BaSO4 [Pnma], electrons | r²SCAN + spin-orbit coupling | thermopower S with 1e+18 carriers/cm³ at 900 K: -575 uV/K | thermopower S with 1e+19 carriers/cm³ at 900 K: -379 uV/K | thermopower S with 1e+20 carriers/cm³ at 900 K: -201 uV/K | thermopower S with 1e+21 carriers/cm³ at 900 K: -105 uV/K
LaHO [P4/nmm], valence-band holes | r²SCAN + spin-orbit coupling | thermopower S with 1e+18 carriers/cm³ at 900 K: 656 uV/K | thermopower S with 1e+19 carriers/cm³ at 900 K: 458 uV/K | thermopower S with 1e+20 carriers/cm³ at 900 K: 264 uV/K
Sr₃GeN₃ [R-3], valence-band holes | HSE06 + spin-orbit coupling | thermopower S with 1e+18 carriers/cm³ at 900 K: 100 uV/K | thermopower S with 1e+19 carriers/cm³ at 900 K: 478 uV/K | thermopower S with 1e+20 carriers/cm³ at 900 K: 319 uV/K | thermopower S with 1e+21 carriers/cm³ at 900 K: 129 uV/K
As₂Te₅ [C2/m], conduction electrons | r²SCAN + spin-orbit coupling (remark: The undoped crystal's own electrons and holes change the coefficient by 10 μV/K or more up to 10²⁰ per cm³ at 300 K, up to 10²⁰ at 600 K and up to 10²⁰ at 900 K, and the second set's often at heavier doping and lower temperature too. Those values, of which some even have their sign reversed, hang on the overlap, and on giving electrons and holes the same relaxation time. r2SCAN can close a real gap. HSE06 gives these bands no gap) | thermopower S with 1e+18 carriers/cm³ at 900 K: -28 uV/K | thermopower S with 1e+19 carriers/cm³ at 900 K: -32 uV/K | thermopower S with 1e+20 carriers/cm³ at 900 K: -70 uV/K | thermopower S with 1e+21 carriers/cm³ at 900 K: -90 uV/K